Calculated properties

EuTiTaO6 (europium titanium tantalum oxide) [Cm, no. 8] by DFT-r2SCAN -> volume of the conventional unit cell 238.0 Å³, number of atoms in the cell 18
intermetallic Pd3Cd [Pmm2, no. 25] by PET-OMAD-S (machine-learned potential) -> volume of the conventional unit cell 61.96 Å³, number of formula units Z 1